Crystal & Symmetry & Case & Functional & Electronic heat capacity coefficient γ [mJ/(mol K²)] \\
\hline
TiIrSi & Pnma & at 15 GPa & PBEsol+DMFT & 6.423 \\